First-principles data

- C<sub>17</sub>H<sub>13</sub>N<sub>3</sub>O (P-1, No. 2): r²SCAN+rVV10 conventional cell volume (Z = 2) 657.6 Å³
- rock-salt InSe (Fm-3m): LDA unit-cell volume 190.7 Å³, number of formula units Z 4
- HfTi3O8 (Cm): HSE06+D3 volume of the unit cell (24 atoms) 282.5 Å³
- Pb2TeS (P4/mmm): r2SCAN cell volume V 124.5 Å³, number of atoms in the cell 4
- TiTaCu2 (P-6m2): r2SCAN unit cell volume 59.15 Å³, number of formula units Z 1
- rock-salt GaP (Fm-3m): GFN1-xTB (tight binding) cell volume (Z = 4) 148.9 Å³
- WPt<sub>5</sub> (R32, No. 155): PBEsol unit cell volume (hexagonal axes, Z = 3) 270.4 Å³
- In4Sn3Pb (C222): PBEsol volume of the unit cell 425.8 Å³, number of atoms in the cell 16
- HfZr3Se8 (Pmmm): r2SCAN cell volume 282.9 Å³, number of atoms in the cell 12
- Nb<sub>3</sub>V<sub>5</sub>Pt (Imm2, No. 44): PET-OMat-S (machine-learned potential) volume of the unit cell 276.2 Å³, number of formula units Z 2, volume per atom 15.35 Å³
- Co<sub>21</sub>NiPt<sub>2</sub> (Immm, No. 71): SevenNet-0 (machine-learned potential) cell volume 543.0 Å³, number of formula units Z 2
- LaCO (C2/m, No. 12): r2SCAN cell volume V 207.6 Å³, number of formula units Z 4